1. orthorhombic divanadium carbide: DFT (r2SCAN) plasma frequency ω_p 2.5 eV, rms Fermi velocity 0.24 ×10⁶ m/s, N(E_F) for both spins 0.46 per eV per atom, λ 0.31, λ_tr 0.31, median phonon energy weighted by α_tr²F(ω)/ω 29 meV
2. Au4Cu5Mn in C2/m: DFT (r2SCAN) occupation n_3d per Mn atom 5.5, occupied Mn 3d band center relative to the Fermi level -3.52 eV, occupation n_3d per Cu atom 9.8, occupied Cu 3d band center relative to the Fermi level -2.69 eV, occupation n_5d per Au atom 9.7, occupied Au 5d band center relative to the Fermi level -5.10 eV
3. BaCu2Se2 (001)/ZnTe (110): r2SCAN+rVV10 work of interfacial separation 0.494 J/m^2, shortest nearest-neighbor distance across the interface 2.48 angstrom, interface dipole potential 0.513 eV
4. Zn5Rb2Sb4 in Cmcm: r2SCAN+rVV10 interband threshold energy E_ib 0.83 eV, total solar absorptance of an opaque surface 56 %, T_lum (film thickness 10 nm) 27 %, spectral extent of optical hyperbolicity 0.00 eV, interband ε_2 averaged over 800–2500 nm 4.2
5. C14H12CuN4O4 in C2/c: r2SCAN+rVV10 enthalpy of formation -0.25 eV/atom
6. stannite Cu2ZnSiS4 in I-42m, (103) surface: DFT (r2SCAN) γ_surf 0.62 J/m^2
7. Bi2RuNiZr2 in I-42d: DFT (r2SCAN) EFG V_zz (Zr) 3.62 ×10²¹ V/m², Zr-site field-gradient asymmetry parameter 0.94, Zr quadrupolar coupling magnitude 15.4 MHz, highest nuclear quadrupole resonance frequency of zirconium 4.12 MHz, EFG V_zz (Ni) -0.27 ×10²¹ V/m², Ni-site field-gradient asymmetry parameter 0.00
8. AlGa3Ca3 in Imm2: DFT (r2SCAN) theoretical density 3.44 g/cm^3, E_compound − E_competing phases 26 meV/atom, cohesive energy of the solid 3.12 eV/atom, electronic DOS g(E_F) 0.44 per eV per atom
9. CoZrSi in Pnma: DFT (r2SCAN) α_V/3 at 300 K 7.7 10⁻⁶/K, average linear CTE (300–1000 K) 8.2 10⁻⁶/K, fully quasi-harmonic thermal expansion coefficient at 300 K 8.0 10⁻⁶/K, electronic thermal expansion coefficient α_el -0.1 10⁻⁶/K, thermodynamic Gruneisen parameter (300 K) 1.43, thermal pressure coefficient γ_V at 300 K 3.6 MPa/K
10. PbPt5Ge in P4/mmm: DFT (LDA) average volume per atom 16.2 Å3/atom
11. CuCoO4 in I41md, in the IrCuO4 lattice: hybrid DFT (HSE06) largest local magnetic moment (spin contribution) 1.060 Bohr magnetons
12. Nb2AlC on diamond (110): r2SCAN with HSE06 band edges (remark: this method failed its lab check) n-type SBH 4.41 eV, p-type SBH 0.89 eV